Calculated properties

Crystal & Space group & System & Method & Remark & Adsorption energy ΔE_ads of CO₂ dissociated into neighboring fragments, calculated with r2SCAN [eV] \\
\hline
tin sesquiselenide (Sn₂Se₃) & P3̄m1 & (0001) surface plane & r2SCAN & on (0001), C nearest to Se, O to Se and Sn & 2.77 \\